| Formula | Space group | Method | Orientation-averaged linear expansion coefficient α(300 K) [10⁻⁶/K] | Mean αL (300–1000 K) [10⁻⁶/K] | Coefficient of thermal expansion at 300 K in the full quasiharmonic approximation [10⁻⁶/K] | Thermodynamic Gruneisen parameter (300 K) | Isochoric temperature derivative of pressure at 300 K [MPa/K] | ZPE-induced relative change in equilibrium volume [% of volume] |
|---|---|---|---|---|---|---|---|---|
| Ca2Si5N8 | Cc, monoclinic | DFT-r2SCAN | 2.5 | 4.0 | 2.6 | 0.63 | 1.3 | 0.71 |